Calculated properties

Task: estimate the r2SCAN+rVV10 result for C<sub>7</sub>H<sub>8</sub>N<sub>2</sub>O<sub>3</sub>S (P-1).
Answer: elastic modulus c<sub>45</sub> -0.3 GPa, elastic modulus c<sub>46</sub> 3.9 GPa and elastic modulus c<sub>56</sub> -1.0 GPa

Q: What does r²SCAN give for La<sub>2</sub>AgInS<sub>5</sub> (Cmc2<sub>1</sub>)?
A: The elastic modulus c<sub>11</sub> is 135 GPa, the elastic modulus c<sub>12</sub> is 47.6 GPa, the elastic modulus c<sub>13</sub> is 51.4 GPa, the elastic modulus c<sub>22</sub> is 89.5 GPa, the elastic modulus c<sub>23</sub> is 42.4 GPa and the elastic modulus c<sub>33</sub> is 98.3 GPa.

Q: What does r2SCAN+rVV10 give for NbSe<sub>3</sub> (P2<sub>1</sub>/m)?
A: The elastic modulus c<sub>46</sub> is 0.1 GPa.

Task: estimate the r2SCAN+rVV10 result for C<sub>12</sub>H<sub>12</sub>Cl<sub>2</sub>CuN<sub>4</sub>O<sub>10</sub> (P-1).
Answer: elastic modulus c<sub>45</sub> 1.3 GPa, elastic modulus c<sub>46</sub> -0.4 GPa and elastic modulus c<sub>56</sub> -1.5 GPa

Q: What does r2SCAN+U give for Bi2MnTiO6 (R3)?
A: The elastic modulus c<sub>15</sub> is -9.4 GPa.

Q: What does r²SCAN give for Na4GeO4 (P-1)?
A: The elastic modulus c<sub>11</sub> is 110 GPa, the elastic modulus c<sub>12</sub> is 35.3 GPa, the elastic modulus c<sub>13</sub> is 42.2 GPa, the elastic modulus c<sub>22</sub> is 110 GPa, the elastic modulus c<sub>23</sub> is 37.0 GPa and the elastic modulus c<sub>33</sub> is 100 GPa.

Task: estimate the r²SCAN result for Zr<sub>3</sub>TiCo<sub>3</sub> (C2/m).
Answer: elastic modulus c<sub>11</sub> 150 GPa, elastic modulus c<sub>12</sub> 112 GPa, elastic modulus c<sub>13</sub> 118 GPa, elastic modulus c<sub>22</sub> 179 GPa, elastic modulus c<sub>23</sub> 108 GPa and elastic modulus c<sub>33</sub> 186 GPa

Q: What does r2SCAN+rVV10 give for CsHg<sub>5</sub>Cl<sub>11</sub> (C2/m)?
A: The elastic modulus c<sub>11</sub> is 26.0 GPa, the elastic modulus c<sub>12</sub> is 11.7 GPa, the elastic modulus c<sub>13</sub> is 12.3 GPa, the elastic modulus c<sub>22</sub> is 26.5 GPa, the elastic modulus c<sub>23</sub> is 6.3 GPa and the elastic modulus c<sub>33</sub> is 30.6 GPa.

Q: What does r²SCAN give for PdHf<sub>3</sub>S<sub>6</sub> (R-3)?
A: The elastic modulus c<sub>11</sub> is 145 GPa, the elastic modulus c<sub>12</sub> is 32.3 GPa, the elastic modulus c<sub>13</sub> is 32.0 GPa, the elastic modulus c<sub>33</sub> is 85.4 GPa, the elastic modulus c<sub>44</sub> is 8.8 GPa and the elastic modulus c<sub>14</sub> is 0.2 GPa.

Task: estimate the r2SCAN+rVV10 result for C<sub>4</sub>H<sub>8</sub>Cl<sub>3</sub>MoO<sub>2</sub> (P-1).
Answer: elastic modulus c<sub>44</sub> 8.7 GPa, elastic modulus c<sub>55</sub> 6.1 GPa, elastic modulus c<sub>66</sub> 12.2 GPa, elastic modulus c<sub>14</sub> 0.9 GPa, elastic modulus c<sub>15</sub> 0.5 GPa and elastic modulus c<sub>16</sub> -1.8 GPa

Q: What does r²SCAN give for BiCu<sub>3</sub>O<sub>6</sub> (Cmmm)?
A: The elastic modulus c<sub>11</sub> is 324 GPa, the elastic modulus c<sub>12</sub> is 132 GPa, the elastic modulus c<sub>13</sub> is 120 GPa, the elastic modulus c<sub>22</sub> is 302 GPa, the elastic modulus c<sub>23</sub> is 109 GPa and the elastic modulus c<sub>33</sub> is 188 GPa.

Task: estimate the r2SCAN+rVV10 result for Ba<sub>2</sub>Ag<sub>4</sub>BiAs<sub>3</sub> (P-4m2).
Answer: elastic modulus c<sub>11</sub> 93.3 GPa, elastic modulus c<sub>12</sub> 47.3 GPa, elastic modulus c<sub>13</sub> 51.4 GPa, elastic modulus c<sub>33</sub> 95.3 GPa, elastic modulus c<sub>44</sub> 22.9 GPa and elastic modulus c<sub>66</sub> 25.1 GPa